DFT results

We ran HSE on rhombohedral HNbTe2 (R3m, No. 160) and found that its theoretical E_g^dir is 2.06 eV, its theoretical SOC-corrected band gap is 1.45 eV and its theoretical minimum direct band gap with spin-orbit coupling is 1.89 eV. When monoclinic AgIn3K2Se6 (C2/c, No. 15) (r2SCAN+rVV10 optimized structure) is calculated with PBE0, the theoretical E_g^dir is 2.76 eV. When Nd3WO6(BO3) (P63) is calculated with r²SCAN (remark: 4f levels left out), the theoretical E_g^dir is 3.84 eV, the theoretical SOC-corrected band gap is 3.75 eV and the theoretical minimum direct band gap with spin-orbit coupling is 3.77 eV. When C15H15N3S (P-1) is calculated with HSE, the theoretical E_g^dir is 3.52 eV and the theoretical SOC-corrected band gap is 3.36 eV. We ran HSE on orthorhombic H2IKS (Pmma, No. 51) and found that its theoretical E_g^dir is 4.98 eV, its theoretical SOC-corrected band gap is 4.71 eV and its theoretical minimum direct band gap with spin-orbit coupling is 4.71 eV. As measured, ReSi1.75 (alloy, triclinic, P1) has a smallest direct gap of 0.36 eV (298 K, optical measurements). We ran HSEsol on monoclinic Re4Si7 (Cm, No. 8) and found that its theoretical E_g^dir is 0.62 eV. When orthorhombic F8H2MoNa (Cccm, No. 66) is calculated with HSE, the theoretical E_g^dir is 2.31 eV. We ran HSE on triclinic C20H34N4O8 (P-1, No. 2) and found that its theoretical E_g^dir is 4.88 eV and its theoretical SOC-corrected band gap is 4.87 eV. When orthorhombic Br3FeK (Pnma, No. 62) is calculated with r2SCAN+U+rVV10, the theoretical E_g^dir is 3.31 eV. When triclinic CdF12Sb2 (P-1, No. 2) is calculated with HSE, the theoretical E_g^dir is 6.57 eV, the theoretical SOC-corrected band gap is 6.53 eV and the theoretical minimum direct band gap with spin-orbit coupling is 6.57 eV. When KAcSnO4 (I4mm) is calculated with HSE, the theoretical E_g^dir is 4.85 eV, the theoretical SOC-corrected band gap is 4.47 eV and the theoretical minimum direct band gap with spin-orbit coupling is 4.73 eV. When tetragonal Ag2BaSiTe4 (I-42m, No. 121) is calculated with HSE, the theoretical E_g^dir is 0.75 eV. We ran HSE on Na3U2TaN6 (C2/m) and found that its theoretical E_g^dir is 2.33 eV. We ran HSE on orthorhombic I2La2O8Ti3 (Pbcn, No. 60) and found that its theoretical E_g^dir is 2.99 eV. We ran HSE on triclinic C24H10Cr2F4O10P2 (P-1, No. 2) and found that its theoretical E_g^dir is 4.10 eV and its theoretical SOC-corrected band gap is 4.09 eV. We ran HSE on monoclinic (NH3)2·H2O (P2_1/c, No. 14) and found that its theoretical E_g^dir is 6.29 eV and its theoretical SOC-corrected band gap is 6.29 eV. When hexagonal Cu3FeGa2O9Rh2 (P-6m2, No. 187) is calculated with r2SCAN+U, the theoretical E_g^dir is 0.61 eV. We ran HSE on monoclinic CrH2O4V (P2_1/c, No. 14) and found that its theoretical E_g^dir is 2.48 eV. We ran HSE on orthorhombic Se4Y2Zn (Pnma, No. 62) and found that its theoretical E_g^dir is 2.75 eV and its theoretical SOC-corrected band gap is 2.61 eV. We ran HSE on Sr2MnO3Br (P4/nmm) and found that its theoretical E_g^dir is 0.93 eV. We ran HSE on orthorhombic AuCsPaTe3 (Cmcm, No. 63) and found that its theoretical E_g^dir is 1.70 eV. We ran HSE on tetragonal MnPRbS4 (I4/mcm, No. 140) and found that its theoretical E_g^dir is 2.46 eV. When orthorhombic BeMgO5Sc2 (Pbam, No. 55) is calculated with HSE, the theoretical E_g^dir is 5.94 eV. We ran HSE on monoclinic C14H8Cl2N4 (P2_1/c, No. 14) and found that its theoretical E_g^dir is 2.95 eV and its theoretical SOC-corrected band gap is 2.95 eV. We ran HSE on orthorhombic AlMg2Na2O12P3 (Iba2, No. 45) and found that its theoretical E_g^dir is 6.95 eV. We ran HSE on double perovskite Ca2O6OsSc and found that its theoretical E_g^dir is 2.38 eV. We ran HSE on C3H5CuN4S (P21/c) and found that its theoretical E_g^dir is 3.79 eV and its theoretical SOC-corrected band gap is 3.78 eV. When PbSiO3 (P2/c) is calculated with BEEF-vdW, the theoretical E_g^dir is 3.23 eV. When orthorhombic F6O2SbV (Amm2, No. 38) is calculated with HSE, the theoretical E_g^dir is 5.00 eV and the theoretical SOC-corrected band gap is 4.79 eV. We ran HSE on orthorhombic GeO6Re2 (Pbcn, No. 60) and found that its theoretical E_g^dir is 1.85 eV. We ran r2SCAN+rVV10 on triclinic C10H8I3N2Sb (P-1, No. 2) and found that its theoretical E_g^dir is 1.76 eV and its theoretical SOC-corrected band gap is 1.59 eV. We ran HSE on tetragonal AgAs2In3Se2 (P-4m2, No. 115) and found that its theoretical E_g^dir is 0.49 eV, its theoretical SOC-corrected band gap is 0.40 eV and its theoretical minimum direct band gap with spin-orbit coupling is 0.40 eV.